Simulation summary

crystal  symmetry  system  functional  mean outward shift of the defect site's first shell of neighbours [Å]  largest shift of a host atom [Å]
Ge5Si2C  Cm  neutral Si-on-C antisite, 32-atom cell  r2SCAN meta-GGA  0.287  0.294
CaNiO₈Pt₃  R3̄m, no. 166  neutral O monovacancy (next to 1 Ni and 2 Pt), 26-atom cell  HSE06 hybrid DFT  -0.030  0.187